With r2SCAN, we obtain for ScHf3 [Cmcm] a G-modulus of 60 GPa and a modulus of elasticity of 149 GPa. Calculations on Cu2TiF8 [C2/m] with r2SCAN+rVV10 yield an in-plane conduction-band effective mass of 36 m_e, an electron effective mass for density of states calculations of 22 m_e, an effective density of states for electrons at T = 300 K of 2.6e+21 cm⁻³, an energy offset of the next same-spin conduction band of 0.12 eV, a m_h* (DOS) of 33 m_e and a valence-band effective DOS at 300 K of 4.7e+21 cm⁻³. With r2SCAN, we obtain for Cu with Hf in solid solution (550 K) a Gibbs energy of GB segregation of -0.870 eV, a segregation energy at the most favorable site of -1.05 eV and a volume change per dissolved impurity atom of 10.8 Å^3. With r2SCAN, we obtain for In4Al3N7 [R3m] a calculated minimum direct band gap of 1.756 eV.